Calculated properties

- triclinic Tb$_2$Cu(SO$_4$)$_2$(TeO$_3$)$_2$ (space group P$\bar{1}$, no. 2), at a temperature of 300 K: DFT (r2SCAN) lattice contribution to the thermal conductivity 2.3 W/m·K, κ$_L$ (isotopically pure) 2.3 W/m·K, phonon thermal conductivity κ$_{ph}$ in grains of size 100 nm 1.8 W/m·K, phononic thermal diffusivity 1.0 mm²/s, volumetric specific heat at constant volume 2.20 MJ/(m³ K), anharmonic linewidth/frequency (heat-capacity-weighted, %) 2.4
- monoclinic KSnPS$_4$ (space group P2$_1$/c, no. 14), S antisite on the Sn site (S$_\text{Sn}$), at the chemical potential limit most favorable to the defect: r²SCAN with HSE06 band edges (remark: further charges may be stable) energy of defect formation with the Fermi level at the gap centre 0.57 eV
- tetragonal zinc tantalum nitride (ZnTaN$_2$) (space group P4/mmm, no. 123), lattice fixed to that of MgTaN$_2$: rMS-RPBEl electronic density of states near the Fermi level (within about 0.2 eV) 0.199 states/eV per atom, ⟨v$_F$⟩ 8.369 10⁵ m/s
- CuPt-ordered InGaP$_2$: DFT (r2SCAN) Frohlich parameter (hole) 0.25, electron Fröhlich coupling constant 0.13
- Ba2IrO4 (space group I4/mmm): DFT (r2SCAN) DOS at the Fermi level (SOC included) 0.40 per eV per atom
- CaMgSn (space group Pnma): optB88-vdW electronic density of states near the Fermi level (within about 0.4 eV) 0.176 states/eV per atom
- MnVF5 (space group C2/c): r²SCAN+U and HSE06 electronic part of the relative permittivity (ε$_{el}$) 2.34, ionic dielectric constant ε$_{ion}$ 6.21, refractive index 1.53, n$_{max}$ − n$_{min}$ 0.081, reflectance R (hν < E$_g$) 0.044, α$_{el}$ 6.86 Å³ per formula unit
- monoclinic MgSO$_3$ (space group P2$_1$/c, no. 14): hybrid DFT (HSE06) calculated energy band gap 6.5 eV
- tetragonal intermetallic Sc$_5$Cu$_4$Zn (space group P4/mmm, no. 123): DFT (r2SCAN) (remark: metallic, and in good metals electrons carry most of the heat) bulk modulus divided by modulus of rigidity 2.03, P-wave velocity V$_P$ 5.42 km/s, S-wave velocity V$_S$ 2.95 km/s, mean acoustic wave velocity 3.30 km/s, Θ$_D$ 380 K, amorphous limit of the lattice thermal conductivity 0.94 W/m·K
- face-centered cubic Rh: DFT (PBEsol) lattice constant a 3.780 angstrom; vs experiment: a = 3.803 Å (fcc, 298 K)
- orthorhombic intermetallic CuAuAl$_2$ (space group Pmm2, no. 25): DFT (r2SCAN) bulk elastic modulus 123 GPa
- orthorhombic intermetallic YThOsGa (space group Amm2, no. 38): DFT (r2SCAN) energy width ΔE of the hyperbolic window 0.00 eV, average interband contribution to Im(ε) in the 800–2500 nm range 41
- orthorhombic potassium thallium cadmium bromide (KTl$_2$CdBr$_5$) (space group Cmc2$_1$, no. 36): r²SCAN+rVV10 number of 3p electrons per potassium atom in filled states 6.0, VBM-referenced center of mass of the occupied K 3p partial DOS -12.67 eV, number of 6s electrons per thallium atom in filled states 1.9, VBM-referenced center of mass of the occupied Tl 6s partial DOS -3.65 eV, number of 6p electrons per thallium atom in filled states 0.8, number of 4d electrons per cadmium atom in filled states 10
- orthorhombic vanadium oxide (V$_2$O$_3$) (space group Ibca, no. 73): r²SCAN+U G-modulus 86 GPa, Young's modulus (Y) 228 GPa; vs experiment: V2O3 (α-Al2O3 type (trigonal), R-3c): shear modulus 80.18 GPa (single crystal, 273 K, Hill average, ultrasonic pulse)
- Cd2Ni3Si (space group R-3m): DFT-LDA cell volume per atom 13 Å^3/atom
- cubic intermetallic La$_6$Mg$_4$Pd$_{13}$ (space group Im$\bar{3}$m, no. 229): DFT (r2SCAN) density of states at the Fermi energy 0.32 per eV per atom
- tetragonal calcium nickel nitride (Ca$_2$NiN$_2$) (space group I4/mmm, no. 139): DFT (r2SCAN) nearest-neighbour Ni–N distance 1.74 angstrom, nearest-neighbour Ca–N distance 2.45 angstrom
- monoclinic Ag$_3$Ni$_3$TeO$_8$ (space group C2/m, no. 12): r²SCAN+U Ag 4d contribution to N(E$_F$) in states per eV per Ag atom 0.19, Ni 3d contribution to N(E$_F$) in states per eV per Ni atom 0.22, Te 5s contribution to N(E$_F$) in states per eV per Te atom 0.00, Te 5p contribution to N(E$_F$) in states per eV per Te atom 0.002, O 2p contribution to N(E$_F$) in states per eV per O atom 0.23
- tetragonal rubidium yttrium telluride (RbYTe$_4$) (space group P4/nbm, no. 125): r²SCAN+rVV10 VBM-referenced center of mass of the occupied Te 5p partial DOS -3.03 eV
- cubic intermetallic LiPtZn$_3$ (110) (space group P2$_1$3, no. 198): DFT (r2SCAN) surface energy σ 1.1 J m-2
- cubic intermetallic V$_6$IrAl (space group Pm$\bar{3}$, no. 200): hybrid DFT (HSE06) cell volume per atom 13 Å^3/atom
- Er2Co3Ge5 (space group C2/c): DFT (r2SCAN) bulk elastic modulus 128 GPa
- hexagonal intermetallic Zr$_3$Ni$_2$IrAl$_3$ (space group P$\bar{6}$2m, no. 189): DFT (r2SCAN) colour parameter L* 80, colour parameter a* -2, b* (CIELAB color) 5, CIE 1976 a,b chroma 5
- clinopyroxene ZnSiO$_3$ (space group C2/c, no. 15): DFT (r2SCAN) single-crystal elastic constant C46 14.2 GPa